Computed values

When AgLaOS [P4/nmm] is calculated with HSE06, the computed least direct gap is 2.36 eV, the density is 6.50 g/cm³ and the energy above competing phases is -2 meV/atom. Measurements on it find a density of 6.3 g/cm³ (directly measured, not from X-ray cell, measured density). When CsPbF$_{3}$ [No. 160] is calculated with HSE06, the computed least direct gap is 6.38 eV. When K$_{3}$OBr [No. 221] is calculated with HSE06, the computed least direct gap is 2.15 eV. When soluble anhydrite (CaSO$_{4}$) [No. 180] is calculated with HSE06, the computed least direct gap is 7.60 eV. When Rb$_{2}$Ga$_{4}$O$_{7}$ [No. 162] is calculated with r2SCAN, the computed least direct gap is 3.60 eV. When Pt5Te2Cl8 [C2/m] is calculated with HSE06, the computed least direct gap is 2.17 eV. When Y$_{2}$Mo$_{2}$O$_{7}$ [No. 227] is calculated with HSE06, the computed least direct gap is 1.41 eV and the density is 5.95 g/cm³. When Ba2PbO3 [P321] is calculated with HSE06, the computed least direct gap is 3.70 eV. We ran HSE06 on RaBiO2Br [C2/m] and found that its computed least direct gap is 4.65 eV. We ran HSE06 on La$_{2}$PdPtBi$_{2}$ [No. 122] and found that its computed least direct gap is 0.37 eV, its density is 10.06 g/cm³ and its energy above competing phases is 0 meV/atom. We ran r2SCAN+rVV10 on CaLa$_{3}$ON$_{3}$ [No. 160] and found that its computed least direct gap is 1.01 eV. We ran HSE06+D3 on YBr3 [R-3] and found that its computed least direct gap is 5.16 eV, its density is 4.13 g/cm³ and its energy above competing phases is 11 meV/atom. As measured, YBr3 (R-3) has a density of 3.95 g/cm³ (FeCl3 type). When Mg2ScTaO6 [R32] is calculated with HSE06, the computed least direct gap is 5.32 eV. We ran HSE06 on TaNbNF$_{7}$ [No. 4] and found that its computed least direct gap is 2.88 eV. We ran r2SCAN+rVV10 on K2ZnTiSe4 [C222] and found that its computed least direct gap is 1.54 eV. When AgCN [R3m] is calculated with HSE06, the computed least direct gap is 4.92 eV.